With DFT-PBEsol, we obtain for zirconium mononitride (P6<sub>3</sub>/mmc) a unit-cell volume (4 atoms) of 47.11 Å³.
Calculations on ScAl<sub>3</sub>N<sub>4</sub> (P-43m) with MACE-MPA-0 (machine-learned potential) yield a unit-cell volume of 92.82 Å³, a number of formula units Z of 1 and a volume per atom of 11.60 Å³.
Calculations on Cs<sub>3</sub>La<sub>3</sub>Si<sub>2</sub>Cl<sub>4</sub> (Cc) with PET-OMat-S+D3(BJ) (machine-learned potential) yield a unit-cell volume (Z = 4) of 1786 Å³.
With DFT-r2SCAN, we obtain for AuSbF<sub>6</sub> (Fm-3m) a unit-cell volume (32 atoms) of 666.6 Å³.
With DFT-PBEsol, we obtain for HgAl<sub>2</sub>Ga<sub>2</sub>Sb<sub>4</sub>Te (Pm) a unit-cell volume (20 atoms) of 598.6 Å³.
With rev-vdW-DF2, we obtain for R-12 (Fdd2) a unit-cell volume of 789.2 Å³, a number of formula units Z of 8 and a volume per atom of 19.73 Å³.
With SevenNet-0 (machine-learned potential), we obtain for C<sub>7</sub>Si<sub>5</sub> (Cm) a unit-cell volume (Z = 2) of 232.1 Å³ and a volume per atom of 9.671 Å³.
Calculations on LuHBr (R-3m) with r2SCAN+D3(BJ) yield a unit-cell volume (hexagonal axes) of 334.6 Å³, a number of atoms in the cell of 18 and a volume per atom of 18.59 Å³.
Calculations on HfTiTaFe (Fmmm) with DFT-r2SCAN yield a unit-cell volume (32 atoms) of 532.8 Å³.
With DFT-r2SCAN, we obtain for Ca<sub>2</sub>Zn<sub>2</sub>In (C2/m) a unit-cell volume (Z = 4) of 498.2 Å³ and a volume per atom of 24.91 Å³.
Calculations on Ba<sub>3</sub>P<sub>2</sub>O<sub>2</sub>Se<sub>6</sub> (P-3m1) with PET-OMat-S (machine-learned potential) yield a unit-cell volume of 376.4 Å³ and a number of atoms in the cell of 13.
With optB86b-vdW, we obtain for V<sub>5</sub>Ir (Cmmm) a unit-cell volume of 158.6 Å³ and a number of atoms in the cell of 12.